Compound; Symmetry; Method; Remark; Result
AuCo4In3; P-6m2; PBE; another spin order may be lower; net moment 6.8 μB per formula unit
MgAl2Se4; Pnma; r²SCAN+rVV10; -; total spin moment 0.00 μB per formula unit
pyrite-type PtSb2; Pa-3; PBE; -; net magnetic moment per formula unit 0.00 μB
Ra3Sc2AmO9; P-3m1; r2SCAN; -; total spin moment per formula unit 3.0 μB
NaMg2VF8; No. 65; r²SCAN+U; -; magnetic moment 2.00 μB per formula unit
BaScRhO6; No. 163; HSE06; another spin order may be lower; magnetic moment 2.00 μB per formula unit
pyrite-type RhS2; -; r2SCAN; the magnetic order is undecided; total spin moment 0.00 μB per formula unit
Ti4Ni3Ga; No. 166; r2SCAN; -; magnetic moment per formula unit 0.00 μB